At the HSE06 level, ThV₂O₆(SeO₃) in Pbcm, #57 shows a computed least direct gap of 3.66 eV, a computed band gap with spin-orbit coupling of 3.63 eV and a computed least direct gap with spin-orbit coupling of 3.66 eV.